DFT results

r2SCAN+rVV10 run on Ba3Sn2Bi3 (C2/m) finished: distance to the convex hull = 53 meV per atom, cohesive energy (E_coh) = 3.47 eV atom⁻¹, density of states at the Fermi energy = 0.49 per eV per atom, bare linear specific-heat coefficient γb = 9.36 mJ/(mol K²), calculated density = 7.07 g/cm3, energy of formation including the spin-orbit interaction = -0.822 eV atom⁻¹
r2SCAN run on Ti3TaAl2N2 (P3m1, #156) finished: distance to the convex hull = 57 meV per atom, cohesive energy (E_coh) = 6.01 eV atom⁻¹, density of states at the Fermi energy = 0.40 per eV per atom, bare linear specific-heat coefficient γb = 7.60 mJ/(mol K²), calculated density = 6.37 g/cm3, energy of formation including the spin-orbit interaction = -1.168 eV atom⁻¹
r2SCAN run on AuSbO3 (C2/m, #12) finished: distance to the convex hull = 40 meV per atom, cohesive energy (E_coh) = 3.87 eV atom⁻¹, density of states at the Fermi energy = 0.03 per eV per atom, bare linear specific-heat coefficient γb = 0.35 mJ/(mol K²), calculated density = 7.87 g/cm3, energy of formation including the spin-orbit interaction = -0.958 eV atom⁻¹
r2SCAN run on BaCu6Sn2 (P4/mmm) finished: distance to the convex hull = 134 meV per atom, cohesive energy (E_coh) = 3.65 eV atom⁻¹, density of states at the Fermi energy = 0.33 per eV per atom, bare linear specific-heat coefficient γb = 7.02 mJ/(mol K²), calculated density = 7.55 g/cm3, energy of formation including the spin-orbit interaction = -0.099 eV atom⁻¹
r2SCAN run on DyPdGe (Imm2, #44) finished: distance to the convex hull = 0.0 meV per atom, density of states at the Fermi energy = 0.36 per eV per atom, bare linear specific-heat coefficient γb = 2.58 mJ/(mol K²), calculated density = 9.80 g/cm3
r2SCAN run on Sc6SnSi2Se3 (C2/m, #12) finished: distance to the convex hull = 70 meV per atom, cohesive energy (E_coh) = 4.97 eV atom⁻¹, density of states at the Fermi energy = 0.23 per eV per atom, bare linear specific-heat coefficient γb = 6.5 mJ/(mol K²), calculated density = 4.39 g/cm3, energy of formation including the spin-orbit interaction = -1.278 eV atom⁻¹
r2SCAN run on NiMnN2 (I-42d) finished: distance to the convex hull = 139 meV per atom, cohesive energy (E_coh) = 4.53 eV atom⁻¹, density of states at the Fermi energy = 0.38 per eV per atom, bare linear specific-heat coefficient γb = 3.56 mJ/(mol K²), calculated density = 5.74 g/cm3
r2SCAN run on Sc7Sn (Fm-3m, #225) finished: distance to the convex hull = 96 meV per atom, cohesive energy (E_coh) = 4.09 eV atom⁻¹, density of states at the Fermi energy = 0.71 per eV per atom, bare linear specific-heat coefficient γb = 13.36 mJ/(mol K²), calculated density = 3.73 g/cm3, energy of formation including the spin-orbit interaction = -0.159 eV atom⁻¹
r2SCAN run on Sr2Au5Sn3 (Ibam) finished: distance to the convex hull = 8 meV per atom, cohesive energy (E_coh) = 3.62 eV atom⁻¹, density of states at the Fermi energy = 0.37 per eV per atom, bare linear specific-heat coefficient γb = 8.8 mJ/(mol K²), calculated density = 10.28 g/cm3, energy of formation including the spin-orbit interaction = -0.572 eV atom⁻¹
r2SCAN run on La3Ir8Sn (R3m, #160) finished: distance to the convex hull = 83 meV per atom, cohesive energy (E_coh) = 6.55 eV atom⁻¹, density of states at the Fermi energy = 0.97 per eV per atom, bare linear specific-heat coefficient γb = 27.5 mJ/(mol K²), calculated density = 15.3 g/cm3, energy of formation including the spin-orbit interaction = -0.549 eV atom⁻¹
r2SCAN+rVV10 run on CaAgBi2 (P4/mmm, #123) finished: distance to the convex hull = 106 meV per atom, cohesive energy (E_coh) = 3.00 eV atom⁻¹, density of states at the Fermi energy = 0.39 per eV per atom, bare linear specific-heat coefficient γb = 3.64 mJ/(mol K²), calculated density = 8.88 g/cm3, energy of formation including the spin-orbit interaction = -0.376 eV atom⁻¹
r2SCAN run on Sc8Al2Sn (C2/m, #12) finished: distance to the convex hull = 69 meV per atom, cohesive energy (E_coh) = 4.21 eV atom⁻¹, density of states at the Fermi energy = 0.60 per eV per atom, bare linear specific-heat coefficient γb = 15.7 mJ/(mol K²), calculated density = 3.61 g/cm3, energy of formation including the spin-orbit interaction = -0.329 eV atom⁻¹